Mn4CrC2 (space group C2/c, no. 15) by r2SCAN meta-GGA => unit-cell volume 290.9 Å³, number of atoms in the cell 28, volume per atom 10.39 Å³
AlAgCa2Te4 (space group I-42m, no. 121) by r2SCAN meta-GGA => unit-cell volume 597.0 Å³, number of atoms in the cell 16
Zr4Ni5Au3Sn4 (space group P-43m) by r2SCAN+rVV10 => unit-cell volume 270.6 Å³, number of atoms in the cell 16
GeSe2 (space group I-42d, no. 122) by r2SCAN meta-GGA => unit-cell volume (Z = 4) 338.4 Å³
Ag3In (space group P-6m2) by DFT (PBEsol) => unit-cell volume (4 atoms) 72.59 Å³
BaLi4P2 (space group R-3m, no. 166) by r2SCAN meta-GGA => unit-cell volume (hexagonal axes) 401.5 Å³, number of formula units Z 3
SnHgS3 (space group Cmc21, no. 36) by HSE06+D3 => unit-cell volume (Z = 4) 437.8 Å³
GdGaO3 (space group Pnma) by HSE06 hybrid DFT => unit-cell volume 224.4 Å³, number of formula units Z 4, volume per atom 11.22 Å³
InAlPBi (space group Pmm2, no. 25) by DFT (PBE) => unit-cell volume 116.9 Å³, number of atoms in the cell 4, volume per atom 29.22 Å³
NiPtCo2Si4 (space group Pm, no. 6) by DFT (PBE) => unit-cell volume 102.9 Å³, number of formula units Z 1
ReW3Zr2 (space group P4332, no. 212) by r2SCAN meta-GGA => unit-cell volume 437.3 Å³, number of atoms in the cell 24
Sn2GePb5 (space group Imm2) by r2SCAN meta-GGA => unit-cell volume 1210 Å³, number of formula units Z 4, volume per atom 37.80 Å³
BiPbCsS3 (space group P21/m, no. 11) by r2SCAN+rVV10 => unit-cell volume (12 atoms) 351.5 Å³
Cd2SnTl2Te4 (space group C2/m, no. 12) by DFT (PBEsol) => unit-cell volume 572.8 Å³, number of atoms in the cell 18, volume per atom 31.82 Å³
Mn2MgGe4O12 (space group C2, no. 5) by r2SCAN+U => unit-cell volume (38 atoms) 454.5 Å³
Zr3C2Cl2 (space group R-3m, no. 166) by r2SCAN meta-GGA => unit-cell volume (hexagonal axes) 362.7 Å³, number of formula units Z 3
Th2Li2As3O (space group P4/nmm, no. 129) by r2SCAN meta-GGA => unit-cell volume (16 atoms) 310.9 Å³
Ag3AsS4 (space group I-42m, no. 121) by TM => unit-cell volume 358.2 Å³, number of formula units Z 2
Cd2Zn2Se3Te (space group C2) by HSE06 hybrid DFT => unit-cell volume (16 atoms) 437.4 Å³
NbTa2CN2 (space group P3m1, no. 156) by PET-OMAD-S (machine-learned potential) => unit-cell volume 65.15 Å³, number of formula units Z 1
AgThCsPo3 (space group Cmmm, no. 65) by r2SCAN+rVV10 => unit-cell volume (24 atoms) 953.0 Å³
Cd2BaK2Se4 (space group C2/m, no. 12) by DFT (PBEsol) => unit-cell volume (Z = 2) 575.1 Å³, volume per atom 31.95 Å³
CdHg3S2Se2 (space group Cmm2, no. 35) by r2SCAN meta-GGA => unit-cell volume 443.3 Å³, number of formula units Z 2
Ge2Si5C (space group Amm2, no. 38) by GFN1-xTB (tight binding) => unit-cell volume (16 atoms) 315.6 Å³, volume per atom 19.73 Å³
Zn2ZrAl (space group P4/mmm, no. 123) by SOGGA => unit-cell volume (Z = 1) 64.62 Å³, volume per atom 16.16 Å³
NiPd2ZrSi4 (space group Pm, no. 6) by DFT (PBEsol) => unit-cell volume 115.8 Å³, number of formula units Z 1, volume per atom 14.47 Å³
beta-AlK3F6 by r2SCAN+rVV10 => unit-cell volume (100 atoms) 1476 Å³
Cd3Nb (space group Pm-3m, no. 221) by PET-OMat-S (machine-learned potential) => unit-cell volume 80.37 Å³, number of atoms in the cell 4
Sc2S3 (space group Fddd, no. 70) by r2SCAN meta-GGA => unit-cell volume 1709 Å³, number of atoms in the cell 80
K2Te (space group Fm-3m, no. 225) by DFT (PBE) => unit-cell volume (12 atoms) 557.9 Å³
CdHg2Te3 (space group P3m1) by Stillinger-Weber (force field) => unit-cell volume (Z = 1) 202.7 Å³, volume per atom 33.79 Å³
Sn3Cd3Cu2O8 (space group P4mm, no. 99) by PBE+D3(BJ) => unit-cell volume (Z = 1) 226.3 Å³